Simulation summary

r²SCAN gives Na6Be3(BO3)4 [#161] an ε_∞ (r2SCAN) of 2.28.
r²SCAN gives SrAg2ScF8 [#2] an energy above the hull (EAH) of 63 meV atom⁻¹, an atomisation energy per atom of 4.51 eV per atom and a crystallographic density D_x of 4.89 g/cm³.
r2SCAN+rVV10 gives non-crystalline Ge15Sb34Se51 (at.%) (remark: a learned potential made the glass) a dens. of 5.109 g/cm³, a Young's modulus of 20.709 GPa, an average atomic coordination of 2.740, an average nearest-neighbor bond length of 2.605 Å and a formation energy relative to the pure elements of -0.132 eV per atom.
r2SCAN+rVV10 gives RbNiSnS3 [#11] a size of the spin moment per nickel atom with spin-orbit interaction included of 0.77 Bohr magnetons.
r²SCAN predicts that HfNb3O6 [#148] (at a temperature of 300 K) has a 3rd-order/2nd-order force ratio in percent for thermal displacements with classical statistics of 12, a four-phonon share of heat-carrying phonon scattering in per cent of 2 and a percentage contribution of tunneling to thermal conductivity of 2.
r²SCAN predicts that HT-YbPdSb has an incompressibility of 87 GPa.
r²SCAN predicts that Pr2Rh3Ge [#166] has an average partial charge on praseodymium by Bader partitioning of 1.39 e, an average partial charge on rhodium by Bader partitioning of -0.85 e and an average partial charge on germanium by Bader partitioning of -0.22 e.
r²SCAN predicts that Mo2Mn3Fe [#194] has a Fe local moment of -1.84 Bohr magnetons.
r²SCAN gives Mg2AlCr3S8 [#166] a vibrational Helmholtz energy A_vib at 50 K of 48 meV atom⁻¹, a vibrational Helmholtz energy A_vib at 100 K of 47 meV atom⁻¹, a vibrational Helmholtz energy A_vib at 200 K of 37 meV atom⁻¹, a vibrational Helmholtz energy A_vib at 298 K of 17 meV atom⁻¹, a vibrational Helmholtz energy A_vib at 600 K of -82 meV atom⁻¹ and a vibrational Helmholtz energy A_vib at 1000 K of -272 meV atom⁻¹.
r2SCAN+U predicts that cubic spinel CuRh2O4 has a CIELAB lightness L* of 57, a CIELAB red-green coordinate a* of 4, a CIELAB b* of -6 and a C* of 7.
r²SCAN gives Y3Ru2Ge4 [#12] an electric field gradient V_zz at Ru of 4.62 ×10²¹ V/m², a Ru-site field-gradient asymmetry parameter of 0.28, a magnitude of e²qQ/h at the Ru site of 51.4 MHz and a Ru NQR frequency ν_NQR (highest line) of 15.2 MHz.
r2SCAN+rVV10 gives CdIn4As4S [R3m] a vibrational Helmholtz energy A_vib at 50 K of 27 meV atom⁻¹, a vibrational Helmholtz energy A_vib at 100 K of 21 meV atom⁻¹, a vibrational Helmholtz energy A_vib at 298 K of -38 meV atom⁻¹, a vibrational Helmholtz energy A_vib at 600 K of -187 meV atom⁻¹ and a vibrational Helmholtz energy A_vib at 1000 K of -446 meV atom⁻¹.
HSE06 gives CsRb2InBrCl3 [Pm] a mean atomic volume of 39.3 Å³ per atom.
r2SCAN+rVV10 predicts that NaAuSnTe2 [#13] has an intensity reflection coefficient at 450 nm of 44 %, an intensity reflection coefficient at 550 nm of 40 %, an intensity reflection coefficient at 633 nm of 39 % and an intensity reflection coefficient at 650 nm of 38 %.
r²SCAN predicts that BaMg3Pd [#221] has an electric field gradient V_zz at Ba of 0.00 ×10²¹ V/m², an electric field gradient V_zz at Mg of -3.11 ×10²¹ V/m², a Mg-site field-gradient asymmetry parameter of 0.00, a magnitude of e²qQ/h at the Mg site of 14.9 MHz, a Mg NQR frequency ν_NQR (highest line) of 4.48 MHz and an electric field gradient V_zz at Pd of 0.00 ×10²¹ V/m².
r²SCAN gives Ca3MgPa2N6 [#12] an electric field gradient V_zz at Mg of -0.87 ×10²¹ V/m², a Mg-site field-gradient asymmetry parameter of 0.37, a magnitude of e²qQ/h at the Mg site of 4.19 MHz, a Mg NQR frequency ν_NQR (highest line) of 1.23 MHz, an electric field gradient V_zz at Pa of 33.1 ×10²¹ V/m² and a Pa-site field-gradient asymmetry parameter of 0.35.